Formula, Space group, System, Method, Remark, Result
BaSr2RuSb2O6, P3m1, +3% biaxial strain in the (0001) plane, HSE06, -, N(E) within ~0.4 eV of E_F 0.235 states/eV per atom
Sc2AsTe, C2/m, -, r2SCAN, -, N(E) within ~0.4 eV of E_F 0.461 states/eV per atom; highest phonon frequency at q = 0 for the cell used in the calculation 252.2 cm-1
Hf2V6SiGe3, C2, -, r2SCAN, -, N(E) within ~0.4 eV of E_F 0.815 states/eV per atom
Co2O3, Ia-3, on the lattice of Mn2O3, AM05, -, N(E) within ~0.4 eV of E_F 1.060 states/eV per atom; DOS spin polarization near E_F -49.47 %; highest spin magnetic moment among all atomic sites 1.680 μB
Zr2Pt2SSe7, P3m1, "P(Se) defect (site 3 of 7), 1 in 21", rVV10, -, N(E) within ~0.4 eV of E_F 0.183 states/eV per atom
SrAu11Cu, P-1, -, HISS, doubtful, N(E) within ~0.4 eV of E_F 0.196 states/eV per atom
ZrNbRu2, P4/mmm, "Ti(Zr) defect, 1 in 8", PBEsol, -, N(E) within ~0.4 eV of E_F 0.965 states/eV per atom
PdPt3Si4, P-1, -, HISS+SOC, -, N(E) within ~0.4 eV of E_F 0.195 states/eV per atom
NiCu5In2, P4/mmm, "neutral O(i) defect, 32-atom cell", HSEsol, -, N(E) within ~0.4 eV of E_F 0.260 states/eV per atom
CoPd2Ge8, P-1, -, PBEsol, -, N(E) within ~0.4 eV of E_F 0.387 states/eV per atom
Zr3NbCo8, Cm, -, HSE12s, -, N(E) within ~0.4 eV of E_F 0.737 states/eV per atom
Ti2WSi2, P4/mbm, "neutral V(W) defect, 30-atom cell", LDA, -, N(E) within ~0.4 eV of E_F 0.524 states/eV per atom